Computed values

Hf4AuC2Bi [P-6m2]
functional: DFT (r2SCAN)
field gradient Vzz (Bi): -49.9 ×10²¹ V/m²
field gradient's asymmetry (Bi): 0.00
quadrupole coupling size (Bi): 509 MHz
highest NQR line (Bi): 84.9 MHz